According to r²SCAN, Zr₂Pd₂Cu₂InAl (No. 115) has a reflectivity for light of wavelength 450 nm of 39 %, a reflectivity for light of wavelength 550 nm of 39 %, a reflectivity for light of wavelength 633 nm of 47 % and a reflectivity for light of wavelength 650 nm of 49 %.
According to r²SCAN, Ca₃Cu₂In₄ (No. 12) has a reflectivity for light of wavelength 450 nm of 48 %, a reflectivity for light of wavelength 550 nm of 65 %, a reflectivity for light of wavelength 633 nm of 68 % and a reflectivity for light of wavelength 650 nm of 67 %.
According to r²SCAN, Rh₃Pt₃Sn₂ (No. 47) has a reflectivity for light of wavelength 450 nm of 60 %, a reflectivity for light of wavelength 550 nm of 64 %, a reflectivity for light of wavelength 633 nm of 64 % and a reflectivity for light of wavelength 650 nm of 65 %.
At the r²SCAN level, Co4PdPt5 (P4/mmm) shows a reflectivity for light of wavelength 450 nm of 65 %, a reflectivity for light of wavelength 550 nm of 68 %, a reflectivity for light of wavelength 633 nm of 67 % and a reflectivity for light of wavelength 650 nm of 68 %.
According to r²SCAN+rVV10, LiZr₃Se₆ (No. 164) has a reflectivity for light of wavelength 450 nm of 33 %, a reflectivity for light of wavelength 550 nm of 43 %, a reflectivity for light of wavelength 633 nm of 40 % and a reflectivity for light of wavelength 650 nm of 39 %.
According to r²SCAN, ScCr₂C₂ (No. 70) has a reflectivity for light of wavelength 450 nm of 43 %, a reflectivity for light of wavelength 550 nm of 45 %, a reflectivity for light of wavelength 633 nm of 49 % and a reflectivity for light of wavelength 650 nm of 50 %.
At the r²SCAN level, Ni₂RhZn (No. 139) shows a reflectivity for light of wavelength 450 nm of 62 %, a reflectivity for light of wavelength 550 nm of 69 %, a reflectivity for light of wavelength 633 nm of 69 % and a reflectivity for light of wavelength 650 nm of 69 %.
According to r²SCAN, Co₃Pt (No. 25) has a reflectivity for light of wavelength 450 nm of 67 %, a reflectivity for light of wavelength 550 nm of 69 %, a reflectivity for light of wavelength 633 nm of 69 % and a reflectivity for light of wavelength 650 nm of 69 %.
According to r²SCAN, Ca₃ZnIn₁₂ (No. 123) has a reflectivity for light of wavelength 450 nm of 82 %, a reflectivity for light of wavelength 550 nm of 85 %, a reflectivity for light of wavelength 633 nm of 86 % and a reflectivity for light of wavelength 650 nm of 85 %.
At the r²SCAN level, WMo9 (P4/mmm) shows a reflectivity for light of wavelength 450 nm of 60 %, a reflectivity for light of wavelength 550 nm of 59 %, a reflectivity for light of wavelength 633 nm of 59 % and a reflectivity for light of wavelength 650 nm of 59 %.
According to r²SCAN, ScZr₄Zn (No. 15) has a reflectivity for light of wavelength 450 nm of 55 %, a reflectivity for light of wavelength 550 nm of 58 %, a reflectivity for light of wavelength 633 nm of 61 % and a reflectivity for light of wavelength 650 nm of 61 %.
At the r²SCAN level, PaPt2Zn (R-3m) shows a reflectivity for light of wavelength 450 nm of 52 %, a reflectivity for light of wavelength 550 nm of 53 %, a reflectivity for light of wavelength 633 nm of 55 % and a reflectivity for light of wavelength 650 nm of 56 %.